Calculated properties

At the PBE level, hexagonal PtSn (-3.6% biaxial strain in (0001), no Poisson relaxation) shows a density of states within about 0.2 eV of the Fermi energy of 0.342 states/eV per atom, an average v_F of 9.848 10⁵ m/s, an energy relative to the unstrained structure of 52.41 meV atom⁻¹ and a mean biaxial stress (tension positive) of -12.10 GPa.
According to CHGNet 0.3.0 (machine-learned potential), ordered InSb0.5As0.5 [#115] has a highest Gamma-point phonon wavenumber of the calculated cell of 135.8 cm⁻¹ and a ΔH_mix relative to InAs (F-43m) and InSb (F-43m) of 2.123 meV atom⁻¹.
According to r²SCAN, RaBaOSe [P4/nmm] has a ΔH_f of -2.5 eV atom⁻¹.
According to r²SCAN+D4, 2H-WTe2 has an electron effective mass for density of states calculations of 1.74 m_0, a smallest splitting between the lowest and next conduction bands near the conduction band minimum of 0.00 eV, a lightest principal electron mass of 0.44 m_0, an electron effective mass in the heaviest direction of 0.57 m_0, a CB to CB+1 separation ΔE at the CBM k-point of 0.67 eV and a DOS effective mass m_d* for holes of 1.13 m_0.